DFT results

compound, symmetry, functional, result
Cu₁₂Ge₃Si, "P4/mmm, No. 123", r2SCAN meta-GGA, volume of the conventional unit cell (16 atoms) 195.2 Å³
Ge₃SeTe₂, "P3m1, No. 156", DFT-LDA, volume of the conventional unit cell (6 atoms) 143.4 Å³
In₂Al₂BN₅, "R3m, No. 160", GGA-PBE, "volume of the unit cell (hexagonal axes, 30 atoms) 353.7 Å³"
Ni9Zn7B4, Cm, r2SCAN meta-GGA, unit cell volume 421.2 Å³; number of atoms in the cell 40
2H-aluminum phosphide, -, GFN1-xTB (tight binding), conventional cell volume 86.02 Å³; number of formula units Z 2; volume per atom 21.50 Å³
Co2Pt2Ni3, I4/mmm, r2SCAN meta-GGA, unit cell volume (14 atoms) 169.9 Å³
Sn₂BiInSe₂S₃, "Cm, No. 8", GGA-PBEsol, unit cell volume 467.6 Å³; number of atoms in the cell 18; volume per atom 25.98 Å³
InGa₃As₂Sb₂, "Amm2, No. 38", B3LYP+SOC, cell volume (16 atoms) 459.8 Å³
GeCl₄ (germanium tetrachloride), "C2/c, No. 15", HSE06+D3, unit-cell volume 647.5 Å³; number of formula units Z 4
alpha-PbO2-type SnO2, Pbcn, rigid-ion Morse (force field), unit cell volume 142.2 Å³; number of formula units Z 4
Cs3ZnI5, I4/mcm, r2SCAN+rVV10, volume of the unit cell (Z = 4) 1640 Å³
LaAgHgAs₂, "P3m1, No. 156", r2SCAN+rVV10, unit-cell volume (Z = 1) 120.1 Å³
Ca₂PbFeCl₈, "P2/m, No. 10", r2SCAN+U+rVV10, cell volume V 318.7 Å³; number of atoms in the cell 12; volume per atom 26.56 Å³
CaSiP₂O₈, "C2/c, No. 15", PET-OMat-S (machine-learned potential), volume of the conventional unit cell 550.0 Å³; number of formula units Z 4
LiAlH₄ (lithium aluminum hydride), "I-4, No. 82", r2SCAN meta-GGA, conventional cell volume (Z = 2) 184.7 Å³
TaV₂NbO₁₀, "Amm2, No. 38", PET-OMat-S (machine-learned potential), unit-cell volume 452.9 Å³; number of formula units Z 2; volume per atom 16.18 Å³
FrLiZnSe₂, "I-4m2, No. 119", PET-MAD-S 1.6 (machine-learned potential), volume of the unit cell (Z = 2) 274.1 Å³
Pb₂HfTiO₆, "I4mm, No. 107", CHGNet 0.3.0 (machine-learned potential), volume of the unit cell 276.7 Å³; number of atoms in the cell 20; volume per atom 13.83 Å³
RbCd2BO3BrCl, R3, AM05, cell volume (hexagonal axes) 722.4 Å³; number of formula units Z 3
As₄Te₃, "R-3m, No. 166", HSE06 hybrid DFT, "conventional cell volume (hexagonal axes, Z = 3) 546.5 Å³"
HfIrFeB₂, "I-4m2, No. 119", HISS, volume of the conventional unit cell (10 atoms) 113.2 Å³
Ba3Pd6P3SbAs2, Cm, GGA-PBEsol, unit cell volume 640.9 Å³; number of formula units Z 2
YGa₂, "P6/mmm, No. 191", GGA-PBE, unit cell volume (Z = 1) 63.36 Å³
tetragonal scheelite BiVO4, I41/a, DFT-LDA, conventional cell volume (24 atoms) 294.3 Å³